DFT results

AgAuF$_4$ (space group I4/mcm), S dopant on a F site (S$_\text{F}$) by r²SCAN with HSE06 band edges -> (0/+) charge transition level above the VBM 0.91 eV, (0/+) charge transition level below the CBM 1.76 eV, (-/0) charge transition level above the VBM 1.87 eV, (-/0) charge transition level below the CBM 0.79 eV